Simulation summary

Task: estimate the r2SCAN+U result for KFe(SO4)2·H2O (space group P21/m).
Answer: elastic constant C44 19.3 GPa, elastic constant C55 18.2 GPa, elastic constant C66 19.8 GPa, elastic constant C15 1.7 GPa, elastic constant C25 8.0 GPa and elastic constant C35 12.4 GPa

Task: estimate the r2SCAN result for Ir5Zn2SiB2 (space group P4/mbm).
Answer: average Bader charge of Ir -0.65 e, average Bader charge of Zn 0.82 e, average Bader charge of Si 1.20 e and average Bader charge of B 0.19 e

Task: estimate the r2SCAN result for a Ti₅S₈(201̄) slab (space group C2/m) (terminated by a half-occupied layer of Ti over 4 S).
Answer: γ_surf 0.63 J/m2

Task: estimate the r2SCAN result for MgCrV₃S₈ (space group R3m).
Answer: slope of ln(magnetic moment) vs. ln(volume) 0.41 and bulk modulus B 68.8 GPa

Task: estimate the r2SCAN+rVV10 result for La₃Se₄ (space group I4̄3d).
Answer: mean coefficient of linear thermal expansion at 1000 K 16.1 ppm/K

Q: What does r2SCAN give for ZrMoAl₆ (space group P4/mmm)?
A: The Drude plasma frequency is 2.49 eV, the vF,rms is 3.54 ×10⁵ m/s, the λ × ρ0 is 31.1 ×10⁻¹⁶ Ω m², the ħω_p,min is 2.41 eV, the ωp,max is 2.53 eV and the ρ0λ along the best axis is 29.8 ×10⁻¹⁶ Ω m².

Task: estimate the r2SCAN+rVV10 result for amorphous Sn36In28Zn18Zr18 oxide (remark: a learned potential made the glass; this method failed its lab check; its conductivities tend to be low).
Answer: κAF(600 K) 0.974 W/(m·K)

Q: What does r2SCAN give for Mg3MnTe4 (space group Pmm2)?
A: The formation energy is -0.94 eV per atom.

Q: What does r2SCAN give for BiCuIO6 (space group C2/c)?
A: The electron effective mass along b is 5.3 m₀, the electron effective mass m* parallel to the reciprocal axis a* is 5.9 m₀ and the me*[001] is 15 m₀.

Task: estimate the r2SCAN result for NbMnRuSn (space group F4̄3m).
Answer: abs(m_spin) on Mn (SOC) 3.46 μ_B and abs(m_spin) on Ru (SOC) 0.17 μ_B

Q: What does HSE06 give for a trigonal Mg₃Bi₂(0001) slab (terminated by Mg over Bi, from the bulk band edges)?
A: The VBM depth below vacuum is 3.46 eV.

Task: estimate the r2SCAN with HSE06 band edges result for S_{Sb} in RhSbS₃ (space group Pnma) (in the growth that favours it most).
Answer: formation energy (EF = Eg/2) 1.33 eV

Q: What does HSE06 give for MnCo₄Tl₂In (space group Pmmm) (remark: doubtful: the cell isn't fully relaxed)?
A: The magnetization M is 1.48 μB/atom.

Q: What does r2SCAN give for antiperovskite Ca₃BiN (at 300 K)?
A: The ω at 50% κph accumulation (100 nm grains) is 118 cm-1 and the ω at 90% κph accumulation (100 nm grains) is 306 cm-1.

Task: estimate the r2SCAN with HSE06 band edges result for C_{Zr} in HfZrO₄ (space group Cmmm).
Answer: transition level (4+/1+) below Ec 4.57 eV, donor level (1+/0) above Ev 0.93 eV, donor ionization energy (1+/0) 4.37 eV, transition level (0/2-) above Ev 4.30 eV and transition level (0/2-) below Ec 0.99 eV

Q: What does r2SCAN give for BaLaMg10 (space group Pmmm)?
A: The ratio of absorption cross-section to particle volume for a small sphere suspended in water at wavelengths of 400 to 700 nm is 16 μm²/μm³ and the ratio of absorption cross-section to particle volume for a small sphere suspended in water at wavelengths of 700 to 1350 nm is 4.0 μm²/μm³.

Q: What does r2SCAN give for BaIr3Ga2 (space group P6/mmm)?
A: The average Bader charge of Ba is 1.28 e, the average Bader charge of Ir is -0.81 e and the average Bader charge of Ga is 0.57 e.

Q: What does Boltzmann equation in r2SCAN, with Sb's mass set to 50 give for wurtzite-derived Mg₂SbN₃ (temperature: 300, mass of: Sb, mass: 50.0)?
A: The Tr(κph)/3 at T = 300 K from the phonon Boltzmann equation at the r2SCAN level, with one atomic species assigned a different mass is 55.73 W/(m·K), the phonon thermal conductivity κph in the highest-κ direction at 300 K, from the Boltzmann equation with r2SCAN and a modified mass for one element is 64.61 W/(m·K), the smallest principal component of the lattice thermal conductivity tensor at 300 K from the Boltzmann transport equation with r²SCAN and a modified mass for one element is 48.77 W/(m·K), the lattice thermal conductivity anisotropy κ_max/κ_min at 300 K with one element's mass changed (BTE, r2SCAN) is 1.32, the κ_lat (avg., isotopically pure, 300 K, r2SCAN-BTE, mass of one element modified) is 58.70 W/(m·K) and the mean relative phonon linewidth at 300 K (BTE, r2SCAN, one element's mass changed) is 0.44 %.

Q: What does r2SCAN give for Sr₈PtP₂ (space group C2/m) (remark: metallic, and in good metals electrons carry most of the heat)?
A: The K/μ is 1.83, the longitudinal elastic wave velocity (vl) is 3.44 km s⁻¹, the vt is 1.93 km s⁻¹, the vm is 2.15 km s⁻¹, the Debye temperature is 187 K and the κ_min is 0.35 W/(m·K).

Task: estimate the r2SCAN result for Y₃₅ScMo₆O₇₂ (space group P1).
Answer: magnetization M 0.00 μB/atom

Q: What does r2SCAN+rVV10 give for C₂₉H₂₉NO₈S₂ (space group P1)?
A: The K/μ is 3.49, the longitudinal elastic wave velocity (vl) is 3.41 km s⁻¹, the vt is 1.55 km s⁻¹, the vm is 1.75 km s⁻¹, the Debye temperature is 244 K and the κ_min is 0.79 W/(m·K).

Q: What does r2SCAN give for SrAl4O7 (space group C2/c)?
A: The hole Fröhlich mass is 4.4 m₀ and the electron effective mass in the Fröhlich model is 0.44 m₀.

Q: What does r2SCAN give for Hf₄N (space group Pm3̄m)?
A: The bulk modulus B is 153 GPa.

Task: estimate the r2SCAN result for Ce₈C₄O₃ (space group C2/m).
Answer: average Bader volume of Ce 20.5 Å³, average Bader volume of C 16.4 Å³ and average Bader volume of O 13.0 Å³